DFT results

- MgBaAsF (#129), barium-site potassium: HSE06 hybrid DFT transition level above valence band (0/-1) 0.09 eV, transition level below conduction band (0/-1) 2.11 eV
- AgPS (#62), sulfur-site chlorine: r2SCAN with HSE06 band edges transition level above valence band (+1/-1) 0.43 eV, transition level below conduction band (+1/-1) 0.46 eV
- MgHg2Te3 (Cmc21), Hg vacancy: HSE06 hybrid DFT transition level above valence band (+2/0) 0.34 eV, transition level below conduction band (+2/0) 0.78 eV, transition level above valence band (0/-2) 0.43 eV, transition level below conduction band (0/-2) 0.69 eV
- Sr2Ge2Se5 (#14), selenium-site nitrogen, 4e Wyckoff site, (x, y, z) = (0.1, 0.09, 0.94): r2SCAN+rVV10 with HSE06 band edges transition level above valence band (+1/0) 0.38 eV, transition level below conduction band (+1/0) 1.77 eV, transition level above valence band (0/-1) 0.46 eV, transition level below conduction band (0/-1) 1.69 eV
- AsS2 (#4), sulfur-site phosphorus, Wyckoff site 2a, x = 0.4, y = 0.82, z = 0.25: HSE06 hybrid DFT (remark: further charges may be stable) transition level above valence band (+1/-1) 0.78 eV, transition level below conduction band (+1/-1) 1.28 eV
- chalcopyrite ZnSiAs2 (I-42d), As on Si's site: r2SCAN with HSE06 band edges transition level above valence band (+1/0) 1.00 eV, transition level below conduction band (+1/0) 0.77 eV, transition level above valence band (0/-1) 1.42 eV, transition level below conduction band (0/-1) 0.34 eV
- Cd4Te3Se (#25), missing tellurium atom, Wyckoff site 1c, atomic coordinates 0.5, 0, 0.26: HSE06 hybrid DFT (remark: further charges may be stable) transition level above valence band (+2/0) 0.99 eV, transition level below conduction band (+2/0) 0.40 eV
- β-Ga2O3 (#12), lithium interstitial: HSE06 hybrid DFT transition level above valence band (+1/0) 4.18 eV, transition level below conduction band (+1/0) 0.03 eV
- ZrCa3Si2O9 (#14), missing oxygen atom, 4e Wyckoff site, (x, y, z) = (0.34, 0.61, 0.02): r2SCAN with HSE06 band edges transition level above valence band (+2/+1) 3.84 eV, transition level below conduction band (+2/+1) 2.49 eV, transition level above valence band (+1/0) 4.84 eV, transition level below conduction band (+1/0) 1.49 eV, transition level above valence band (0/-1) 5.57 eV, transition level below conduction band (0/-1) 0.76 eV
- Al4GaP5 (#44), aluminum-site silicon, Wyck. 4d, x/a = 0, y/b = 0.4, z/c = 0: r2SCAN with HSE06 band edges transition level above valence band (+1/0) 2.23 eV, transition level below conduction band (+1/0) 0.05 eV
- α-BeO, missing oxygen atom: HSE06 hybrid DFT transition level above valence band (+2/+1) 4.02 eV, transition level below conduction band (+2/+1) 5.55 eV, transition level above valence band (+1/0) 4.08 eV, transition level below conduction band (+1/0) 5.49 eV, transition level above valence band (0/-2) 8.41 eV, transition level below conduction band (0/-2) 1.17 eV
- Al4CO4 (#36), aluminum-site magnesium, Wyckoff site 4a, x = 0, y = 0.06, z = 0: r2SCAN with HSE06 band edges (remark: further charges may be stable) transition level above valence band (0/-1) 2.60 eV, transition level below conduction band (0/-1) 2.58 eV